First-principles data

C (Fd-3m), As on C's site next to O on C's site by DFT (r2SCAN) (remark: As_C–O_C(0) has rearranged away from the named sites) -> association energy for As_{C}^+1 + O_{C}^-1 ⇌ (As_{C}–O_{C})^0 (energy released on pairing) 3.67 eV
In2Se2S (C2/m, #12) by r2SCAN+rVV10 and r2SCAN -> conduction-band Fröhlich electron–phonon coupling constant 0.547, electron-polaron binding energy E_b 15 meV, electron effective mass including polaronic renormalisation 0.17 mₑ, Fröhlich polaron coupling constant for holes 1.41, h⁺ polaron binding energy 40 meV, m* (hole polaron) 1.1 mₑ
LaNi6As4 (P-6m2) by DFT (r2SCAN) -> ω_p 3.24 eV, rms electron group velocity at E_F 3.66 ×10⁵ m/s, ρ·λ 18.0 ×10⁻¹⁶ Ω m², min. plasma freq. 2.80 eV, maximum plasma frequency 3.98 eV, ρ × λ (best axis) 12.2 ×10⁻¹⁶ Ω m²
La2CuFeO6 (P2_1/c, #14) by r2SCAN+U shifted to the HSE06 gap -> refractive index at 589 nm normal to the bc plane 3.83, real part of the refractive index for E ∥ c at 589 nm 3.81, refractive index at 589 nm for light polarized along b 4.23
Cs5RbI6 (C2/m) by r2SCAN+rVV10 -> mean atomic volume 55.2 Å3/atom
monoclinic Ta6S by DFT (r2SCAN) -> F_vib including zero-point energy at 50 K 29 meV atom⁻¹, F_vib including zero-point energy at 100 K 25 meV atom⁻¹, F_vib including zero-point energy at 200 K 5 meV atom⁻¹, F_vib including zero-point energy at 298 K -27 meV atom⁻¹, F_vib including zero-point energy at 600 K -166 meV atom⁻¹, F_vib including zero-point energy at 1000 K -409 meV atom⁻¹
La3CoC3 (P4/mmm, #123) by DFT-PBEsol -> rigidity modulus 35 GPa, elastic modulus 93 GPa
AgHg2I (R3m, #160) by r2SCAN+SOC -> bandgap (r2SCAN, SOC included) 0.35 eV
NiMn (Pmmn, #59) by PBEsol+DMFT -> largest local d moment surviving at long times in the paramagnet 1.216 μB, maximum instantaneous local moment of a d shell 2.367 μB, QP mass enhancement 2.281
CrOF3 (P4_1, #76) by r2SCAN+U -> percent change in lattice parameter a per 1% change in volume 0.36, Δc/c (%) per 1% ΔV/V 0.27
BaLa4O6 (C2/m, #12) by DFT (r2SCAN) -> rigidity modulus 44 GPa, elastic modulus 116 GPa
CsHS (P2_1/m, #11) by DFT-PBEsol (remark: doubtful: two programs disagree under PBEsol) -> lowest optical phonon frequency at Γ (imaginary shown as negative) 14.38 cm-1